r²SCAN predicts that rhombohedral Li₁₅Ta₁₆O₄₈ (R3) has a mean Bader charge (Li) of 0.91 e, a mean Bader charge (Ta) of 3.05 e and a mean Bader charge (O) of -1.30 e.
r²SCAN predicts that monoclinic Ti₈C₄Bi (C2/m) has a mean Bader charge (Ti) of 1.27 e, a mean Bader charge (C) of -2.24 e and a mean Bader charge (Bi) of -1.21 e.
r2SCAN+rVV10 gives orthorhombic BaAuCmSe₃ (Cmcm) a mean Bader charge (Ba) of 1.46 e, a mean Bader charge (Au) of -0.22 e, a mean Bader charge (Cm) of 1.76 e and a mean Bader charge (Se) of -1.00 e.
r²SCAN gives trigonal Hf₂Rh₃In (P3̄m1) a mean Bader charge (Hf) of 1.72 e, a mean Bader charge (Rh) of -1.27 e and a mean Bader charge (In) of 0.38 e.